When Co3Al in Fm-3m is calculated with r2SCAN meta-GGA, the total magnetic moment is 4.9 μB per formula unit. We ran r²SCAN+U on Mg9HfV3O14 in Pm and found that its total magnetic moment is 0.00 μB per formula unit. We ran DFT (PBEsol) on Na6SnSb in P-6m2 and found that its total magnetic moment is 0.00 μB per formula unit. When KNa2GaO3 in Pnma is calculated with r2SCAN meta-GGA, the total magnetic moment is 0.00 μB per formula unit. When Sr16AcBi7Sc7TaO48 in P-1 is calculated with HSE06 hybrid DFT, the total magnetic moment is 0.00 μB per formula unit. When LiBa2Cd2Bi4 in Cmce is calculated with r²SCAN+rVV10, the total magnetic moment is 0.00 μB per formula unit. We ran r2SCAN meta-GGA on ScGa5(BO3)6 in C2 and found that its total magnetic moment is 0.00 μB per formula unit. We ran r2SCAN meta-GGA on NiCr11S16 in P-1 and found that its total magnetic moment is 22.00 μB per formula unit.